| compound | symmetry | functional | result |
|---|---|---|---|
| hexagonal PdPt2 | P63/mmc, hexagonal | PBEsol | unit cell volume 90.76 Å³; number of atoms in the cell 6 |
| matlockite-type BaFCl | P4/nmm, tetragonal | PBEsol | conventional cell volume (6 atoms) 136.5 Å³; volume per atom 22.75 Å³ |
| Sc2HgH2 | I4/mmm | PBEsol | unit cell volume (10 atoms) 133.8 Å³; volume per atom 13.38 Å³ |
| tetragonal HfTiAl2 | P4/mmm, tetragonal | MS-PBEl | cell volume 69.93 Å³; number of formula units Z 1 |
| monoclinic Rb3KN4F2 | Cm, monoclinic | PET-MAD-S 1.6 (machine-learned potential) | conventional cell volume (20 atoms) 413.3 Å³ |
| monoclinic In2TeS4 | C2/m, monoclinic | rev-vdW-DF2 | unit-cell volume 361.4 Å³; number of atoms in the cell 14 |
| ZrAuZn2 | F-43m | r2SCAN+rVV10+SOC | conventional cell volume 266.6 Å³; number of atoms in the cell 16; volume per atom 16.66 Å³ |
| monoclinic In6BAsP2Sb4 | Cm, monoclinic | PBEsol | unit cell volume 782.0 Å³; number of atoms in the cell 28 |
| ScCo2GeC | Cmcm | r2SCAN | volume of the unit cell (Z = 4) 249.6 Å³ |
| trigonal B2AlSb3 | P3m1, trigonal | PET-MAD-S 1.6 (machine-learned potential) | cell volume V 257.8 Å³; number of formula units Z 2 |
| tetragonal HfFeGa5 | P4/mmm, tetragonal | PBEsol | unit cell volume (7 atoms) 108.7 Å³ |
| BaSrPbF6 | Imm2 | r2SCAN | unit cell volume (Z = 2) 318.8 Å³; volume per atom 17.71 Å³ |
| Au | Fm-3m | PBE | cell volume (4 atoms) 72.64 Å³ |
| triclinic ZnGa2HfS6 | P1, triclinic | r2SCAN+rVV10 | volume of the unit cell 1270 Å³; number of formula units Z 6; volume per atom 21.16 Å³ |
| MgZn3S3Se | Pm | r2SCAN | unit cell volume 168.4 Å³; number of formula units Z 1 |
| orthorhombic Ac4Cu2Ag2O4SeS3 | Fmm2, orthorhombic | HSE06 | cell volume 1264 Å³; number of formula units Z 4 |
| HfZrO4 | I41/a | MACE-MPA-0 (machine-learned potential) | unit cell volume (24 atoms) 277.0 Å³ |
| half-Heusler TiRhSb | - | BEEF-vdW | volume of the conventional unit cell (Z = 4) 233.4 Å³ |
| Ge2HfO4 | P42/mbc | PBEsol | unit-cell volume 434.3 Å³; number of atoms in the cell 28 |
| tetragonal CaCo2Si2 | I4/mmm, tetragonal | HSE06 | conventional cell volume 146.4 Å³; number of formula units Z 2 |
| Mg3B2N4 | C222 | HSE06 | unit cell volume 1055 Å³; number of atoms in the cell 72 |
| CsPbI2Br perovskite | P4/mmm | PET-OMAD-S (machine-learned potential) | volume of the unit cell 229.3 Å³; number of formula units Z 1; volume per atom 45.87 Å³ |
| LaIrGe | I41md | AM05 | cell volume V (Z = 4) 265.3 Å³; volume per atom 22.11 Å³ |
| orthorhombic Al3P2N | Imm2, orthorhombic | PBEsol | unit cell volume (12 atoms) 197.4 Å³; volume per atom 16.45 Å³ |
| Ra2Ga2O5 | Pbca | r2SCAN | cell volume (72 atoms) 1219 Å³; volume per atom 16.93 Å³ |
| MgScTiCSn | Pmmm | HSE03 | volume of the unit cell 83.64 Å³; number of atoms in the cell 5 |
| tetragonal iron monoaluminide | P4/mmm, tetragonal | r2SCAN | volume of the conventional unit cell (Z = 1) 25.26 Å³; volume per atom 12.63 Å³ |
| tetragonal Sr4Mo4O11 | P4/mmm, tetragonal | r2SCAN | volume of the unit cell (19 atoms) 249.8 Å³; volume per atom 13.15 Å³ |
| monoclinic Ca2Ir2InSn3 | Cm, monoclinic | PET-OMat-S (machine-learned potential) | cell volume V (Z = 2) 365.8 Å³; volume per atom 22.86 Å³ |
| tetragonal Zr2Al | I4/mcm, tetragonal | r2SCAN | conventional cell volume (Z = 4) 252.2 Å³; volume per atom 21.02 Å³ |
| tetragonal Rh3P2 | P-4m2, tetragonal | r2SCAN | volume of the conventional unit cell (5 atoms) 69.42 Å³ |
| Y2H2SeS3 | Pm | MACE-MPA-0+D3(BJ) (machine-learned potential) | unit cell volume (8 atoms) 171.1 Å³ |